DD-RSH-CAM gives a Sb-for-Ge substitution in Ag2GeS3 [No. 36] a (+1/0) thermodynamic transition level above the valence band edge of 0.99 eV, a (+1/0) thermodynamic transition level below the conduction band edge of 1.07 eV, a (0/−1) thermodynamic transition level above the valence band edge of 1.29 eV and a (0/−1) thermodynamic transition level below the conduction band edge of 0.77 eV.
r2SCAN with HSE06 band edges predicts that Bi on the Ir site in BiGaIr2S6 [No. 11] (2e Wyckoff site, (x, y, z) = (0.46, 0.25, 0.35)) (remark: further charges may be stable) has a (+2/+1) thermodynamic transition level above the valence band edge of 0.37 eV, a (+2/+1) thermodynamic transition level below the conduction band edge of 1.27 eV, a (+1/0) thermodynamic transition level above the valence band edge of 0.64 eV and a (+1/0) thermodynamic transition level below the conduction band edge of 1.01 eV.
r2SCAN with HSE06 band edges gives a Cd-site vacancy in chalcopyrite cadmium silicon diarsenide (remark: further charges may be stable) a (−1/−2) thermodynamic transition level above the valence band edge of 0.20 eV and a (−1/−2) thermodynamic transition level below the conduction band edge of 1.22 eV.
HSE06 gives a N-for-O substitution in strontium gallate [No. 14] (4e Wyckoff site, (x, y, z) = (0.45, 0.14, 0.47)) a (+3/+2) thermodynamic transition level above the valence band edge of 0.52 eV, a (+3/+2) thermodynamic transition level below the conduction band edge of 4.05 eV, a (+2/+1) thermodynamic transition level above the valence band edge of 1.42 eV, a (+2/+1) thermodynamic transition level below the conduction band edge of 3.15 eV, a (+1/0) thermodynamic transition level above the valence band edge of 2.22 eV and a (+1/0) thermodynamic transition level below the conduction band edge of 2.35 eV.
r2SCAN+rVV10 with HSE06 band edges predicts that a C-for-As substitution in chalcopyrite-ordered In0.5Ga0.5As has a (0/−1) thermodynamic transition level above the valence band edge of 0.02 eV and a (0/−1) thermodynamic transition level below the conduction band edge of 0.84 eV.
HSE06 gives a Sn-for-Si substitution in a-Hf2Si2N2O5 (arithmetic mean over sites) (remark: this method failed its lab check in oxides; a learned potential made the glass) a (0/−1) thermodynamic transition level above the valence band edge of 3.21 eV, a (0/−1) thermodynamic transition level below the conduction band edge of 1.17 eV, a (−1/−2) thermodynamic transition level above the valence band edge of 2.17 eV, a (−1/−2) thermodynamic transition level below the conduction band edge of 2.21 eV, a (0/−2) thermodynamic transition level above the valence band edge of 2.69 eV and a (0/−2) thermodynamic transition level below the conduction band edge of 1.69 eV.
PBE0 predicts that B on Al's site next to C on N's site in wurtzite AlN [P63mc] has a (+2/0) thermodynamic transition level above the valence band edge of 1.51 eV and a (0/−1) thermodynamic transition level above the valence band edge of 2.38 eV.
HSE06 predicts that interstitial H in BaGeTeO6 [No. 188] (remark: further charges may be stable) has a (+1/−1) thermodynamic transition level above the valence band edge of 4.01 eV and a (+1/−1) thermodynamic transition level below the conduction band edge of 0.94 eV.
r2SCAN with HSE06 band edges gives an O-site vacancy in dimagnesium titanate [No. 91] (8d: 0.03, 0.26, 0.75) (remark: further charges may be stable) a (+2/+1) thermodynamic transition level above the valence band edge of 3.70 eV, a (+2/+1) thermodynamic transition level below the conduction band edge of 1.53 eV, a (+1/0) thermodynamic transition level above the valence band edge of 4.06 eV and a (+1/0) thermodynamic transition level below the conduction band edge of 1.17 eV.
r2SCAN with HSE06 band edges gives a Sn-for-In substitution in stannite CuZn2InSe4 a (+1/0) thermodynamic transition level above the valence band edge of 1.21 eV and a (+1/0) thermodynamic transition level below the conduction band edge of 0.22 eV.
r2SCAN+rVV10 with HSE06 band edges gives Te on the Cd site in ordered Cd0.5Zn0.5Te [No. 156] (remark: further charges may be stable) a (+2/+1) thermodynamic transition level above the valence band edge of 0.10 eV, a (+2/+1) thermodynamic transition level below the conduction band edge of 1.59 eV, a (+1/0) thermodynamic transition level above the valence band edge of 0.45 eV, a (+1/0) thermodynamic transition level below the conduction band edge of 1.24 eV, a (0/−2) thermodynamic transition level above the valence band edge of 1.14 eV and a (0/−2) thermodynamic transition level below the conduction band edge of 0.55 eV.
r2SCAN+rVV10 with HSE06 band edges predicts that a S-for-P substitution in NaP15 [No. 2] (site multiplicity 2, Wyckoff letter i, coordinates 0.11, 0.91, 0.35) has a (+1/0) thermodynamic transition level above the valence band edge of 1.52 eV, a (+1/0) thermodynamic transition level below the conduction band edge of 0.52 eV, a (0/−1) thermodynamic transition level above the valence band edge of 1.71 eV and a (0/−1) thermodynamic transition level below the conduction band edge of 0.33 eV.
r2SCAN predicts that the complex formed by a S-for-O substitution and a Si-for-Hf substitution in monoclinic hafnium(IV) oxide (remark: some electrons of S_O–Si_Hf(-2) may be the host's own; a level of S_O–Si_Hf may be missing) has a (0/−2) thermodynamic transition level above the valence band edge of 4.58 eV.
HSE06 gives Sn on Bi's site in Bi2S6O21 [P-1] (site 2i at 0.33 0.41 0.72) a (+1/−1) thermodynamic transition level above the valence band edge of 2.42 eV and a (+1/−1) thermodynamic transition level below the conduction band edge of 3.59 eV.
HSE06 predicts that a Se-site vacancy in ordered Mg0.2Cd0.8Se [No. 82] (2c (0, 0.5, 0.25)) (remark: further charges may be stable) has a (+2/0) thermodynamic transition level above the valence band edge of 1.31 eV and a (+2/0) thermodynamic transition level below the conduction band edge of 0.63 eV.
r2SCAN with HSE06 band edges predicts that an O self-interstitial in MoTeO6 [No. 148] has a (+1/0) thermodynamic transition level above the valence band edge of 2.12 eV and a (+1/0) thermodynamic transition level below the conduction band edge of 0.75 eV.
r2SCAN+rVV10 with HSE06 band edges gives Sb on the Al site in GaAl2Sb3 [No. 9] (4a site at (0.0, 0.42, 1.0)) a (−1/−2) thermodynamic transition level above the valence band edge of 1.46 eV and a (−1/−2) thermodynamic transition level below the conduction band edge of 0.13 eV.
HSE06 gives N on Se's site in InAsSe3 [C2/m] (site 4i at 0.43 0 0.81) (remark: further charges may be stable) a (+2/+1) thermodynamic transition level above the valence band edge of 0.19 eV, a (+2/+1) thermodynamic transition level below the conduction band edge of 0.69 eV, a (+1/−1) thermodynamic transition level above the valence band edge of 0.39 eV and a (+1/−1) thermodynamic transition level below the conduction band edge of 0.49 eV.
HSE06 gives a N-for-Te substitution in SrLaSbTe [No. 160] a (0/−1) thermodynamic transition level above the valence band edge of 0.03 eV and a (0/−1) thermodynamic transition level below the conduction band edge of 0.89 eV.
HSE06 predicts that the complex formed by a C-for-Ga substitution and a Ca-for-Ga substitution in wurtzite gallium mononitride [No. 186] has a (+1/0) thermodynamic transition level above the valence band edge of 0.82 eV and a (+1/0) thermodynamic transition level below the conduction band edge of 2.38 eV.
HSE06 predicts that a N self-interstitial in Sr2VN3 [No. 15] (remark: further charges may be stable) has a (+3/+1) thermodynamic transition level above the valence band edge of 0.28 eV, a (+3/+1) thermodynamic transition level below the conduction band edge of 2.26 eV, a (+1/0) thermodynamic transition level above the valence band edge of 0.90 eV, a (+1/0) thermodynamic transition level below the conduction band edge of 1.64 eV, a (0/−1) thermodynamic transition level above the valence band edge of 2.01 eV and a (0/−1) thermodynamic transition level below the conduction band edge of 0.52 eV.
HSE06 predicts that an Al-for-Si substitution in LiSi2N3 [No. 36] (remark: further charges may be stable) has a (0/−1) thermodynamic transition level above the valence band edge of 0.90 eV and a (0/−1) thermodynamic transition level below the conduction band edge of 5.60 eV.
r2SCAN with HSE06 band edges predicts that a Cr-for-Zr substitution in caesium hexafluorozirconate [No. 164] has a (−1/−2) thermodynamic transition level above the valence band edge of 9.07 eV and a (−1/−2) thermodynamic transition level below the conduction band edge of 0.15 eV.
DD-RSH-CAM predicts that an Y-for-Ba substitution in BaLaAuTeSe2 [No. 63] (remark: further charges may be stable) has a (+1/−1) thermodynamic transition level above the valence band edge of 1.61 eV and a (+1/−1) thermodynamic transition level below the conduction band edge of 0.32 eV.
HSE06 gives a Br-for-Se substitution in CsAs2Se3 [No. 62] (4c (0.09, 0.25, 0.59)) a (+1/0) thermodynamic transition level above the valence band edge of 1.29 eV, a (+1/0) thermodynamic transition level below the conduction band edge of 0.79 eV, a (0/−1) thermodynamic transition level above the valence band edge of 1.36 eV and a (0/−1) thermodynamic transition level below the conduction band edge of 0.72 eV.
DD-RSH-CAM predicts that a Co-for-Ge substitution in stannite Ag2CdGeSe4 has a (0/−1) thermodynamic transition level above the valence band edge of 0.25 eV, a (0/−1) thermodynamic transition level below the conduction band edge of 0.93 eV, a (−1/−2) thermodynamic transition level above the valence band edge of 0.56 eV and a (−1/−2) thermodynamic transition level below the conduction band edge of 0.62 eV.
r2SCAN with HSE06 band edges predicts that a Cu-site vacancy in chalcopyrite copper aluminum selenide has a (0/−1) thermodynamic transition level above the valence band edge of 0.11 eV and a (0/−1) thermodynamic transition level below the conduction band edge of 2.17 eV.
HSE06 gives an As-for-Ga substitution in a-Ga2O3 (arithmetic mean over sites) (remark: this method failed its lab check; a learned potential made the glass; often metastable) a (0/−1) thermodynamic transition level above the valence band edge of 4.66 eV and a (0/−1) thermodynamic transition level below the conduction band edge of -0.91 eV.
r2SCAN gives the complex formed by a S-for-C substitution and a Ti-for-Si substitution in 4H-carborundum a (+2/+1) thermodynamic transition level above the valence band edge of 1.59 eV and a (+1/0) thermodynamic transition level above the valence band edge of 2.24 eV.
DD-RSH-CAM gives a Nb-for-Th substitution in K2ThSeS2 [No. 12] a (−1/−2) thermodynamic transition level above the valence band edge of 3.86 eV and a (−1/−2) thermodynamic transition level below the conduction band edge of 0.61 eV.
HSE06 predicts that the complex formed by an As-for-Te substitution and a Cd-site vacancy in cubic cadmium(II) telluride (remark: As_Te–v_Cd(+3) can rearrange into a lower defect; As_Te–v_Cd(+2) can rearrange into a lower defect; As_Te–v_Cd can rearrange into a lower defect) has a (+3/+2) thermodynamic transition level above the valence band edge of 0.47 eV and a (+3/+2) thermodynamic transition level below the conduction band edge of 1.05 eV.
r2SCAN+rVV10 with HSE06 band edges gives a Cu-site vacancy in CuAsO4 [No. 12] a (+3/+2) thermodynamic transition level above the valence band edge of 0.40 eV, a (+3/+2) thermodynamic transition level below the conduction band edge of 1.75 eV, a (+2/0) thermodynamic transition level above the valence band edge of 0.82 eV and a (+2/0) thermodynamic transition level below the conduction band edge of 1.33 eV.